Simulation summary

r2SCAN+rVV10 predicts that Cd₃TeSe₂ (Fdd2) has a conventional cell volume (Z = 16) of 2910 Å³.

r²SCAN gives Ni₃Au₂Al₂ (R-3m) a conventional cell volume (hexagonal axes, 21 atoms) of 289.6 Å³.

PET-OMATPES (a learned potential that was trained on r2SCAN), at its own relaxed structure and not DFT's gives B1 CaSe a conventional cell volume (Z = 4) of 209.9 Å³ and a volume per atom of 26.24 Å³.

r²SCAN gives CSi7 (P-4m2) a conventional cell volume (8 atoms) of 138.8 Å³.

PBEsol predicts that NaCl-type RaSe has a conventional cell volume (8 atoms) of 307.1 Å³ and a volume per atom of 38.39 Å³.

PBEsol predicts that Sr₃TcN₃ (P6₃/m) has a conventional cell volume of 272.4 Å³ and a number of formula units Z of 2.

PBEsol predicts that LiSbF₆ (R-3) has a conventional cell volume (hexagonal axes) of 316.9 Å³ and a number of atoms in the cell of 24.

MACE-MPA-0 (machine-learned potential) gives CdCuTiSe₄ (I-4) (remark: doubtful: it relaxed to a cell whose proportions differ from the given one's by over 8%) a conventional cell volume (Z = 2) of 374.4 Å³.

r2SCAN+rVV10 predicts that TaNbO4 (Cmmm) has a conventional cell volume (12 atoms) of 140.4 Å³.

r2SCAN+rVV10 gives Na₂MnN₂ (I-4) a conventional cell volume of 257.0 Å³ and a number of atoms in the cell of 20.

SevenNet-l3i5 (machine-learned potential) predicts that CoRh2Pd (I-4m2) has a conventional cell volume (8 atoms) of 111.4 Å³ and a volume per atom of 13.92 Å³.

EAM (force field) gives Co₃Ag (Pm-3m) a conventional cell volume (4 atoms) of 51.56 Å³ and a volume per atom of 12.89 Å³.

r²SCAN predicts that YHf₂B₆ (P6/mmm) has a conventional cell volume (Z = 1) of 95.13 Å³.

r²SCAN predicts that CaSbO₄ (P-1) has a conventional cell volume (Z = 2) of 170.5 Å³.

r²SCAN gives ordered TaSn₀.₅Si₁.₅C₃ (P1) a conventional cell volume of 154.1 Å³, a number of atoms in the cell of 12 and a volume per atom of 12.85 Å³.

PBEsol+D3 gives CS₂ (P4₂/mnm) a conventional cell volume of 147.6 Å³ and a number of atoms in the cell of 6.

rev-vdW-DF2 predicts that WMoS₄ (P-6m2) has a conventional cell volume of 107.5 Å³, a number of formula units Z of 1 and a volume per atom of 17.92 Å³.

r²SCAN predicts that Ag₅Pb₂O₆ (C2/m) has a conventional cell volume of 433.7 Å³ and a number of formula units Z of 2.

r²SCAN gives Y₂Fe₂AlSb (Amm2) (remark: doubtful) a conventional cell volume of 250.0 Å³ and a number of formula units Z of 2.

LDA gives ordered Mg₀.₅Zn₀.₅O (Cm) a conventional cell volume of 279.3 Å³, a number of atoms in the cell of 24 and a volume per atom of 11.64 Å³.

HSE06 gives scheelite-type CaMoO₄ a conventional cell volume of 315.6 Å³, a number of atoms in the cell of 24 and a volume per atom of 13.15 Å³.

SevenNet-0 (machine-learned potential) predicts that TiNi₄Ga (Cmmm) has a conventional cell volume of 154.0 Å³ and a number of formula units Z of 2.

PBE predicts that tetragonal Cu₂HgI₄ has a conventional cell volume (14 atoms) of 489.3 Å³ and a volume per atom of 34.95 Å³.

r²SCAN predicts that Ba₂SnRuO₆ (Fm-3m) has a conventional cell volume of 543.8 Å³ and a number of atoms in the cell of 40.